Simulation summary

formula & space group & method & Curie–Weiss temperature [K] \\
\hline
2H-niobium ditelluride & - & r2SCAN & 387 \\
C30H22Cl4CuN8O4 & P-1 & r2SCAN+rVV10 & -0.37 \\